DFT results

PBEsol + SOC run on B19 MoPt finished: temperature coefficient of resistivity at 300 K = 0.37 % per K, ρ(77 K) = 3.1 μΩ cm, resistivity of a 8 nm nanowire along the most favorable of the three axes at 300 K = 22 μΩ cm, current-weighted carrier mean free path ℓ (300 K) = 4.8 nm, Drude relaxation time at 300 K = 8.8 fs, electronic contribution to the thermal conductivity at 300 K (Wiedemann–Franz law) = 31 W/(m K)
r2SCAN+rVV10 run on Cu2RhBr6 (space group C2/m, monoclinic) finished: magnetisation μ_0M = 0.054 T, spin polarisation P(E_F) = -100 %
DFT-r2SCAN run on MgCd6ZnS8 (space group P-42m, tetragonal) finished: harmonic mean of the directional hole effective masses = 0.429 m₀
DFT-r2SCAN run on Y3Au4Si2 (space group C2/m, monoclinic) finished: DOS(E_F) = 0.28 per eV per atom
DFT-HSE06 run on Ba3Zr2O7 (space group I4/mmm, tetragonal), (1 1 2)-oriented surface, outermost layer Ba (out of BaO), subsurface O (out of BaO) and 2 O, from the bulk band edges finished: conduction band minimum below the vacuum level = 0.21 eV
rMS-RPBEl run on MgAs2O6 (space group C2/m, monoclinic) finished: theoretical band gap E_g = 2.57 eV
DFT-r2SCAN run on Tl2CrO4 (space group C2/m, monoclinic) finished: √⟨u_a²⟩ of O at 298 K = 0.188 Å, square root of the b-axis mean-square displacement of O at 298 K = 0.184 Å, u_rms of O along c at 298 K = 0.193 Å
DFT-r2SCAN run on RbAlF4 (space group P4/mbm) finished: theoretical band gap E_g = 8.19 eV
r2SCAN+rVV10 run on RuBr3 (space group Pmmn, orthorhombic) finished: hole eff. mass (b direction) = 4.0 m₀, m*_h,a = 4.4 m₀, hole mass parallel to the c-axis = 4.5 m₀
DFT-PBEsol run on K3LuBr6 (space group C2/m) finished: lowest optical-branch frequency at the BZ center (negative for an imaginary mode) = 10.68 cm⁻¹, average electronic part of the relative permittivity = 2.878, isotropically averaged refractive index n(λ → ∞) = 1.696
DFT-r2SCAN run on NbNiRh2 (space group P4/mmm) finished: magnetization M = 0.17 μB per atom
DFT-r2SCAN run on Ca2AlO4 (space group I4/mmm, tetragonal) finished: mean atomic volume = 11.5 Å³/atom